Calculated properties

formula; symmetry; method; result
W3MoTe2Se6; P-6m2, #187; r2SCAN+rVV10; "tungsten phonon band centre 159 cm^-1; molybdenum phonon band centre 226 cm^-1; tellurium phonon band centre 153 cm^-1; selenium phonon band centre 193 cm^-1"
ScTiCu4In2; P4/mmm; r²SCAN; "T_c assuming an effective Coulomb repulsion μ* of 0.10 0.00 K; T_c assuming an effective Coulomb repulsion μ* of 0.16 0.00 K"